First-principles data

- Rb2SeO4 (rubidium selenate) [Pnma]: HSE calculated band gap E_g 6.0 eV
- MoNa5O4N [Cmcm]: r²SCAN bulk elastic modulus 64 GPa
- vanadium platinum antimonide VPt2Sb3 [R-3c]: r²SCAN+rVV10 D_calc 10.78 g cm⁻³, energy relative to competing phases 188 meV/atom, cohesive energy E_c 4.61 eV atom⁻¹, total DOS at the Fermi energy 0.45 per eV per atom
- TiSi2O6 [C2/c], aluminum-for-silicon substitution (AlSi), growth conditions most conducive to defect formation: r²SCAN with HSE06 band edges (remark: further charges may be stable) ΔH_f (E_F = E_VBM + E_g/2) 1.00 eV
- YPtSn3 intermetallic [Cmmm]: r²SCAN imaginary part of the interband dielectric function at 0.5 eV 25, imaginary part of the interband dielectric function at 0.75 eV 29, imaginary part of the interband dielectric function at 1 eV 26, imaginary part of the interband dielectric function at 1.25 eV 27, imaginary part of the interband dielectric function at 1.5 eV 29, imaginary part of the interband dielectric function at 2 eV 24
- Mg2NiPdGa4 intermetallic [Amm2]: r²SCAN reflectivity (450 nm) 56 %, reflectivity (550 nm) 54 %, reflectivity (633 nm) 58 %, reflectivity (650 nm) 60 %
- calcium rhodium iridium boride Ca2Rh3Ir3B4 [P2/m]: r²SCAN second-order elastic constant C44 120 GPa, second-order elastic constant C55 121 GPa, second-order elastic constant C66 112 GPa, second-order elastic constant C15 -0.3 GPa, second-order elastic constant C25 -2.0 GPa, second-order elastic constant C35 -4.4 GPa
- GdAlxSc1−xO3 (x = 0.5) [Pnma], random solid solution: r²SCAN mean nearest-neighbour Al–O distance 1.95 Å, mean nearest-neighbour Sc–O distance 2.07 Å
- InO(OH) (indium oxyhydroxide) [Pmn21]: HSE magnetic moment per atom 0.0 μ_B/atom
- Ti2V3C4 [C2/m], at 8 GPa: GGA-PBEsol V/N 10 A^3/atom
- Sr2MnMoO6 [I4/m], (001) surface, ending in O over 2 Sr, from the bulk band edges: r²SCAN+U surface IP 2.9 eV
- Ni2RhPt5 intermetallic [Pbam]: r²SCAN bandgap calculated with spin–orbit coupling (SOC) 0.00 eV
- InSbSe3 [Pnma], (103) surface, ending in Se over Sb, Se, 2 Se, Se, InSe and Sb, from the bulk band edges: r²SCAN+rVV10 surface IP 5.5 eV
- ZrZn11Ga intermetallic [C2/m]: r²SCAN worst-axis resistivity scaling figure of merit ρ_0 × λ 18.8 ×10⁻¹⁶ Ω m²
- V3RuIr6 intermetallic [P21/m]: r²SCAN mean net atomic charge of V from Bader analysis 1.29 e, mean net atomic charge of Ru from Bader analysis 0.11 e, mean net atomic charge of Ir from Bader analysis -0.66 e
- SrSeO4 (strontium selenate) [I41/a]: r²SCAN V_zz(O) 17.7 ×10²¹ V/m², η of the EFG at O 0.10, magnitude of the O quadrupole coupling constant 10.9 MHz, highest zero-field quadrupole resonance frequency of the O nuclei 3.28 MHz